Formula & Symmetry & Functional & Remark & Formation enthalpy [eV/atom] \\
\hline
ordered In$_{0.5}$Ga$_{0.5}$Sb & P3m1 & HSE06 & doubtful: it includes the strain energy of another functional's geometry & -0.22 \\
BaLaZn2Sb2 & P-3m1 & LDA & doubtful: it includes the strain energy of another functional's geometry & -0.70 \\
HfRh$_{2}$Cu & P4/mmm & TPSS & - & -0.67 \\
NbMoSn$_{4}$ & I4/mcm & LAK & - & 0.15 \\